Simulation summary

| compound | symmetry | method | remark | result |
|---|---|---|---|---|
| H2 Np1 | Fm3̄m | PBEsol | not the ground state | volume of the unit cell 136.2 Å³; number of atoms in the cell 12; volume per atom 11.35 Å³ |
| MnPd3 | I4/mmm | r2SCAN | - | volume of the unit cell (Z = 2) 119.4 Å³ |
| B1 Co2 Si1 Zr1 | I4mm | LDA | - | cell volume V 113.0 Å³; number of atoms in the cell 10 |
| ScB12 | Fm-3m | PBEsol | - | unit cell volume (Z = 4) 400.3 Å³; volume per atom 7.698 Å³ |